Calculated properties

Q: What does r²SCAN give for rhombohedral InZr<sub>3</sub>F<sub>15</sub> (space group R-3c)?
A: The energy above the ground-state hull is 0.0 meV per atom, the cohesive energy per atom is 5.51 eV/atom and the D<sub>calc</sub> is 4.73 g/cm3.

Q: What does r²SCAN+rVV10 give for trigonal LiInThBr<sub>6</sub> (space group P-31c)?
A: The energy above the ground-state hull is 41 meV per atom, the cohesive energy per atom is 3.78 eV/atom, the D<sub>calc</sub> is 4.47 g/cm3 and the formation energy per atom including spin-orbit coupling is -1.605 eV/atom.